Simulation summary

Calculations on Dy on Cd's site in CdAlAsSe (R3m) with HSE (remark: 4f levels left out) yield a (0/+) level relative to the valence band maximum of 1.99 eV and a (0/+) level's depth below the conduction band minimum of 0.02 eV.
Calculations on P on Se's site in GeAsSe (Pnna) with r²SCAN+rVV10 with HSE06 band edges yield a (0/+) level relative to the valence band maximum of 0.58 eV, a (0/+) level's depth below the conduction band minimum of 1.69 eV, a (-/0) level relative to the valence band maximum of 1.06 eV and a (-/0) level's depth below the conduction band minimum of 1.20 eV.
Calculations on substitutional O on the N site in ordered In0.125Ga0.875N (#8) (on the 2a site, fractional coordinates 0.27, 0, 0.67) with HSE (remark: further charges may be stable) yield a (0/+) level relative to the valence band maximum of 2.67 eV and a (0/+) level's depth below the conduction band minimum of 0.02 eV.
Calculations on Cu on the Hg site in stannite Cu2HgSiTe4 (#121) with DD-RSH-CAM yield a (-/0) level relative to the valence band maximum of 0.02 eV.
Calculations on a native Al interstitial in barium aluminum oxide BaAl4O7 (#31) with r²SCAN with HSE06 band edges (remark: further charges may be stable) yield a (2+/3+) level relative to the valence band maximum of 2.77 eV, a (2+/3+) level's depth below the conduction band minimum of 3.29 eV, a (+/2+) level relative to the valence band maximum of 4.33 eV, a (+/2+) level's depth below the conduction band minimum of 1.73 eV, a (0/+) level relative to the valence band maximum of 6.01 eV and a (0/+) level's depth below the conduction band minimum of 0.05 eV.
Calculations on substitutional Li on the Mg site in magnesium aluminum selenide MgAl2Se4 (#166) with HSE (remark: further charges may be stable) yield a (-/0) level relative to the valence band maximum of 0.39 eV and a (-/0) level's depth below the conduction band minimum of 1.69 eV.
With DD-RSH-CAM, we obtain for a vacancy on the O sublattice in orthorhombic CaO3Zr (#62) (direct coordinates 0.46 0.25 0.61, Wyckoff symbol 4c) (remark: further charges may be stable) a (+/2+) level relative to the valence band maximum of 4.54 eV, a (+/2+) level's depth below the conduction band minimum of 2.48 eV, a (0/+) level relative to the valence band maximum of 5.47 eV and a (0/+) level's depth below the conduction band minimum of 1.55 eV.
Calculations on a vacancy on the Y sublattice in YAP (AlO3Y) with r²SCAN with HSE06 band edges yield a (3-/2-) level relative to the valence band maximum of 2.08 eV and a (3-/2-) level's depth below the conduction band minimum of 5.29 eV.